r²SCAN+rVV10 predicts that MnCs2Po2S6 (P63/mcm, no. 193) has a calculated band gap of 1.03 eV.
PBEsol+SOC gives Pd3V (P63/mmc, no. 194) a net moment of 0.00 μB/atom.